Simulation summary

C13H9Cl2N5OS2 (P-1, #2)
functional: r²SCAN+rVV10
energy above hull: 358 meV/atom
cohesive energy: 4.90 eV/atom
density: 1.70 g/cm³

Cu2ZnIn2S5 (Cm)
functional: r2SCAN
energy above hull: 12 meV/atom
cohesive energy: 3.58 eV/atom
density: 4.63 g/cm³

Cs2Cr(SO4)2·6H2O (P21/c)
functional: r²SCAN+U
energy above hull: 31 meV/atom
density: 2.75 g/cm³

Fr5AgO2Se (P4/mmm, #123)
functional: r²SCAN+rVV10
energy above hull: 33 meV/atom
density: 6.32 g/cm³
formation energy with spin-orbit coupling: -1.073 eV/atom

LaAlWO6 (P312)
functional: r2SCAN
energy above hull: 41 meV/atom
cohesive energy: 6.69 eV/atom
density: 6.43 g/cm³
formation energy with spin-orbit coupling: -3.065 eV/atom

CAs2O5 (P1, #1)
functional: r²SCAN+rVV10
energy above hull: 57 meV/atom
cohesive energy: 4.78 eV/atom
density: 3.60 g/cm³

LiRhGeO4 (Imma, #74)
functional: r2SCAN
energy above hull: 0.0 meV/atom
cohesive energy: 4.86 eV/atom
density: 5.63 g/cm³
expt.: LiRhGeO4 (spinel): density = 5.55 g/cm³ (X-ray density)

Cs2CuNbTe4 (Fddd, #70)
functional: r²SCAN+rVV10
energy above hull: 5 meV/atom
cohesive energy: 3.63 eV/atom
density: 5.00 g/cm³
formation energy with spin-orbit coupling: -0.813 eV/atom